Simulation summary

| crystal | space group | system | method | ε∞ (AMSET input) |
|---|---|---|---|---|
| MgCd3Se4 | P-43m | temperature: 600, bands: hse06, carriers: holes, doping: 19 | perturbation theory (r2SCAN) | 5.7 |
| Ba2InO3I | P4/nmm | temperature: 600, bands: hse06, carriers: holes, doping: 19 | perturbation theory (r2SCAN) | 4.1 |
| TlIn3S3 | Pnnm | temperature: 600, bands: hse06, carriers: electrons, doping: 19 | perturbation theory (r2SCAN) | 8.8 |